First-principles data

r²SCAN gives orthorhombic Ni3Cu3In2 [No. 47] an energy above the convex hull of 73 meV atom⁻¹, a crystal binding energy relative to isolated atoms of 3.84 eV per atom, a Fermi-level density of states of 0.34 per eV per atom, a γ_band of 6.32 mJ/(mol K²) and a mass per unit volume of 9.44 g cm⁻³. r²SCAN predicts that LaY2Pt4 [Immm] has an energy above the convex hull of 9 meV atom⁻¹, a crystal binding energy relative to isolated atoms of 6.25 eV per atom, a Fermi-level density of states of 0.55 per eV per atom, a γ_band of 9.10 mJ/(mol K²), a mass per unit volume of 11.56 g cm⁻³ and an E_form (SOC) of -1.223 eV per atom. r2SCAN+rVV10 gives AmSb [Fm-3m] an energy above the convex hull of 42 meV atom⁻¹, a crystal binding energy relative to isolated atoms of 3.69 eV per atom, a Fermi-level density of states of 1.18 per eV per atom, a γ_band of 5.56 mJ/(mol K²), a mass per unit volume of 9.50 g cm⁻³ and an E_form (SOC) of -1.021 eV per atom. r²SCAN gives X2-scandium oxyorthosilicate (Sc2SiO5) an isochoric molar heat capacity at 50 K of 12.8 J/(mol K), an isochoric molar heat capacity at 100 K of 48.8 J/(mol K), an isochoric molar heat capacity at 200 K of 105.6 J/(mol K), an isochoric molar heat capacity at 298 K of 138.4 J/(mol K), an isochoric molar heat capacity at 600 K of 177.6 J/(mol K) and an isochoric molar heat capacity at 1000 K of 191.2 J/(mol K). r²SCAN predicts that Ni2TiAl [Fm-3m] has a S_vib(50 K) of 8.4 J/(mol K), a S_vib(100 K) of 33.6 J/(mol K), a S_vib(200 K) of 81.2 J/(mol K), a S_vib(298 K) of 115.6 J/(mol K), a S_vib(600 K) of 182.0 J/(mol K) and a S_vib(1000 K) of 232.0 J/(mol K). r2SCAN, harmonic, at constant volume predicts that trigonal Pt8Ag [No. 162] has a harmonic heat capacity CV at 298 K (r2SCAN) of 217.8 J/(mol K). r²SCAN predicts that HgCd2 [I4/mmm] has an energy above the convex hull of 0.0 meV atom⁻¹, a crystal binding energy relative to isolated atoms of 0.87 eV per atom, a Fermi-level density of states of 0.28 per eV per atom, a γ_band of 2.01 mJ/(mol K²), a mass per unit volume of 10.32 g cm⁻³ and an E_form (SOC) of -0.023 eV per atom. r²SCAN gives tetragonal MnPd4 [No. 87] an isochoric molar heat capacity at 50 K of 40.0 J/(mol K), an isochoric molar heat capacity at 100 K of 87.5 J/(mol K), an isochoric molar heat capacity at 200 K of 113.5 J/(mol K), an isochoric molar heat capacity at 298 K of 119.5 J/(mol K), an isochoric molar heat capacity at 600 K of 123.5 J/(mol K) and an isochoric molar heat capacity at 1000 K of 124.0 J/(mol K). PBEsol+DMFT gives Hf3FeCo2 [P-3m1] (+2.25% shear strain between [11-20] and [1-100]) a Sommerfeld coefficient γ of 23.598 mJ/(mol K²). r2SCAN+U predicts that tetragonal Zn3Mn9O16 [No. 115] has a S_vib(50 K) of 22 J/(mol K), a S_vib(100 K) of 104 J/(mol K), a S_vib(200 K) of 314 J/(mol K), a S_vib(298 K) of 504 J/(mol K), a S_vib(600 K) of 924 J/(mol K) and a S_vib(1000 K) of 1266 J/(mol K). PBEsol+DMFT gives monoclinic CoNiAl2 [No. 8] a Sommerfeld coefficient γ of 5.940 mJ/(mol K²). r²SCAN predicts that Sc2NiPd5 [Pbam] has an energy above the convex hull of 14 meV atom⁻¹, a crystal binding energy relative to isolated atoms of 4.93 eV per atom, a Fermi-level density of states of 0.52 per eV per atom, a γ_band of 9.76 mJ/(mol K²) and a mass per unit volume of 9.30 g cm⁻³. r²SCAN predicts that monoclinic Li2V3WN6 [No. 12] has an energy above the convex hull of 2 meV atom⁻¹, a crystal binding energy relative to isolated atoms of 5.55 eV per atom, a Fermi-level density of states of 0.23 per eV per atom, a γ_band of 6.5 mJ/(mol K²), a mass per unit volume of 6.99 g cm⁻³ and an E_form (SOC) of -1.060 eV per atom. r²SCAN predicts that tetragonal Ba2AgIn [No. 123] has an energy above the convex hull of 51 meV atom⁻¹, a crystal binding energy relative to isolated atoms of 2.71 eV per atom, a Fermi-level density of states of 0.57 per eV per atom, a γ_band of 5.40 mJ/(mol K²) and a mass per unit volume of 5.64 g cm⁻³. r2SCAN+rVV10 predicts that monoclinic KAgPuTeSe2 [No. 11] has an energy above the convex hull of 31 meV atom⁻¹, a crystal binding energy relative to isolated atoms of 3.83 eV per atom, a Fermi-level density of states of 0.44 per eV per atom, a γ_band of 6.18 mJ/(mol K²), a mass per unit volume of 6.38 g cm⁻³ and an E_form (SOC) of -1.222 eV per atom. PBEsol+DMFT predicts that tetragonal YRhP [No. 109] has a Sommerfeld coefficient γ of 3.276 mJ/(mol K²).